When rhombohedral LaCoH₆ (R3̄m, No. 166) (biaxial ε_∥ = -1%, (0001) plane) is calculated with HSE06+BSE (remark: doubtful), the E_b (lowest direct exciton) is 0.637 eV and the n_BSE(589 nm) is 2.736.
When zircon-type LuVO4 (I41/amd) is calculated with HSE06+BSE (remark: doubtful), the E_b (lowest direct exciton) is 1.039 eV and the n_BSE(589 nm) is 2.197.
We ran HSE06+BSE on β-cristobalite silica (I4̄2d, No. 122) (strained +6.75% in shear between [100] and [001]) and found that its E_b (lowest direct exciton) is 1.307 eV and its n_BSE(589 nm) is 1.522. In the lab, unstrained SiO2 (amorphous) shows a refractive index of 1.46 (glass). In the lab, unstrained SiO2 (α-quartz, P3121) shows an exciton binding energy of 0.6 eV (single crystal, approximate, absorption edge minus first exciton peak).
We ran HSE06+BSE on hexagonal barium fluoride (P6̄2m, No. 189) and found that its E_b (lowest direct exciton) is 1.151 eV, its first bright exciton energy E_X is 7.265 eV and its n_BSE(589 nm) is 1.663. In experiments on BaF2 (phase not stated), the refractive index is 1.475 (at 589 nm, 8-coordinate polymorph).
We ran HSE06+BSE on LaTaO4 (Cmc21) (remark: doubtful) and found that its E_b (lowest direct exciton) is 0.412 eV and its n_BSE(589 nm) is 2.242.
We ran HSE06+BSE on tetragonal magnesium selenate (I4̄, No. 82) (biaxial ε_∥ = +1.5%, (001) plane) and found that its E_b (lowest direct exciton) is 2.971 eV, its first bright exciton energy E_X is 4.700 eV and its n_BSE(589 nm) is 1.565.
When rhombohedral SnZnHf₂O₆ (R3, No. 146) is calculated with HSE06+BSE, the E_b (lowest direct exciton) is 0.685 eV, the first bright exciton energy E_X is 3.746 eV, the energy at which optical absorption first reaches 10 per micrometre is 3.598 eV, the R(589 nm) is 13.27 % and the n at 589 nm is 2.146.
When cubic Li₃BiO₄ (I4̄3m, No. 217) is calculated with G0W0+BSE, the E_b (lowest direct exciton) is 0.756 eV, the R(589 nm) is 13.04 % and the n at 589 nm is 2.130.
When 2H-cuprous aluminate (+1.6% uniaxial deformation along [112̄0]) is calculated with G0W0+BSE (remark: doubtful: the reference from which the result counts may be unsound), the E_b (lowest direct exciton) is 0.583 eV.
We ran G0W0+BSE on monoclinic Te₃SeO₈ (Pm, No. 6) and found that its E_b (lowest direct exciton) is 0.564 eV, its first bright exciton energy E_X is 4.505 eV, its energy at which optical absorption first reaches 10 per micrometre is 4.334 eV, its R(589 nm) is 15.01 % and its n at 589 nm is 2.264.
When TiGeSe4O12 (P-1) is calculated with HSE06+BSE, the E_b (lowest direct exciton) is 1.368 eV, the first bright exciton energy E_X is 3.345 eV and the n_BSE(589 nm) is 2.045.
We ran HSE06+BSE on cubic magnesium peroxide and found that its E_b (lowest direct exciton) is 3.447 eV, its first bright exciton energy E_X is 5.444 eV and its n_BSE(589 nm) is 1.749.